Simulation summary

Within HSE06, Li2CeAcTe4 (P2/m) is found to have a calculated band gap of 1.72 eV.
Hf4CoS8 (C2/m) was studied in HSE06, where its calculated band gap equals 0.00 eV.
Ba3BPO3 (P63/mmc) was studied in evGW0@r2SCAN, where its calculated band gap equals 2.97 eV.
Within HSE06, Co2AgK3F9 (C2/m) is found to have a calculated band gap of 0.93 eV.
Within HSE06, CuV (P4/mmm) (on the lattice of VNi) is found to have a calculated band gap of 0.00 eV.
Within HSE06, Mg5CaP4 (P-3m1) is found to have a calculated band gap of 1.95 eV.
LiY2O3 (Cmmm) was studied in r2SCAN, where its calculated band gap equals 0.00 eV.
BeK2S2 (Ibam) was studied in HSE06, where its calculated band gap equals 4.43 eV.
Within optB88-vdW, Cu4Rh (I4/mmm) is found to have a calculated band gap of 0.00 eV.
Ca2AgCoF8 (Cmmm) was studied in HSE06, where its calculated band gap equals 0.00 eV.
C28H14O6 (P21/c) (at 4 GPa) was studied in LDA, where its calculated band gap equals 0.37 eV.
CsTa3O12Se2 (P-3m1) (on the r2SCAN structure) was studied in CAM-B3LYP, where its calculated band gap equals 7.30 eV.
Within HSE06, Si2CSn (Pmm2) (at 4.5 GPa) is found to have a calculated band gap of 0.00 eV.
YCa2KBr8 (P2/m) was studied in HSE06, where its calculated band gap equals 5.18 eV.
Al4LiNa3C4 (P-6m2) was studied in HSE03, where its calculated band gap equals 0.18 eV.
Sr4BiPI2 (P2/m) was studied in HSE06, where its calculated band gap equals 1.44 eV.